With hybrid DFT (HSE06), we obtain for the complex formed by N incorporated on the O sublattice and Ca incorporated on the Al sublattice in sapphire (Al₂O₃) (remark: the host may rearrange around Ca_Al–N_O(+2)) a net spin magnetic moment m_s at defect charge +2 of 0 μ_B.
With hybrid DFT (HSE06), we obtain for the complex formed by a Si vacancy and Al incorporated on the Si sublattice in beta-SiC (remark: Al_Si–v_Si can rearrange into a lower defect) a net spin magnetic moment m_s at defect charge -2 of 3 μ_B.
With hybrid DFT (HSE06), we obtain for the complex formed by Zn incorporated on the In sublattice and Mg incorporated on the In sublattice in indium phosphide InP a net spin magnetic moment m_s at defect charge 0 of 0 μ_B and a net spin magnetic moment m_s at defect charge -2 of 0 μ_B.
With hybrid DFT (HSE06), we obtain for Cu on Zn's site next to a vacancy of Zn in wurtzite ZnO (space group P63mc) a net spin magnetic moment m_s at defect charge 0 of 3 μ_B, a net spin magnetic moment m_s at defect charge -1 of 2 μ_B and a net spin magnetic moment m_s at defect charge -2 of 1 μ_B.
With hybrid DFT (HSE06), we obtain for the complex formed by H in an interstitial position and a Sn vacancy in rutile SnO₂ (space group P4₂/mnm, no. 136) (remark: v_Sn–H_i(+1) can rearrange into a lower defect; the host may rearrange around v_Sn–H_i(+1); v_Sn–H_i can rearrange into a lower defect; another spin is within 0.1 eV) a net spin magnetic moment m_s at defect charge +1 of 0 μ_B.
With hybrid DFT (HSE06), we obtain for the complex formed by O incorporated on the N sublattice and O incorporated on the N sublattice in zinc blende BN a net spin magnetic moment m_s at defect charge +2 of 0 μ_B and a net spin magnetic moment m_s at defect charge 0 of 0 μ_B.
Calculations on F on O's site next to Y on Hf's site in HfO2 (space group Pca21) with hybrid DFT (HSE06) yield a net spin magnetic moment m_s at defect charge +1 of 1 μ_B, a net spin magnetic moment m_s at defect charge 0 of 0 μ_B and a net spin magnetic moment m_s at defect charge -2 of 0 μ_B.
Calculations on the complex formed by Nb incorporated on the Zr sublattice and Hf incorporated on the Zr sublattice in baddeleyite (ZrO₂) with hybrid DFT (HSE06) yield a net spin magnetic moment m_s at defect charge +1 of 0 μ_B, a net spin magnetic moment m_s at defect charge 0 of 1 μ_B and a net spin magnetic moment m_s at defect charge -1 of 2 μ_B.
With hybrid DFT (HSE06), we obtain for the complex formed by Ga incorporated on the Si sublattice and Ga incorporated on the Si sublattice in α-quartz SiO₂ (space group P3₂21, no. 154) a net spin magnetic moment m_s at defect charge 0 of 0 μ_B, a net spin magnetic moment m_s at defect charge -1 of 1 μ_B and a net spin magnetic moment m_s at defect charge -2 of 0 μ_B.
Calculations on the complex formed by S incorporated on the P sublattice and O incorporated on the P sublattice in gallium phosphide GaP with hybrid DFT (HSE06) (remark: the host may rearrange around O_P–S_P(0)) yield a net spin magnetic moment m_s at defect charge 0 of 0 μ_B.
With hybrid DFT (HSE06), we obtain for Al on Ge's site next to Ga on Ge's site in rutile GeO2 (space group P42/mnm) (remark: the host may rearrange around Al_Ge–Ga_Ge(+1)) a net spin magnetic moment m_s at defect charge +1 of 1 μ_B.
With hybrid DFT (HSE06), we obtain for Ge on Si's site next to Ti on Si's site in β-Si3N4 (space group P63/m) a net spin magnetic moment m_s at defect charge 0 of 0 μ_B and a net spin magnetic moment m_s at defect charge -1 of 1 μ_B.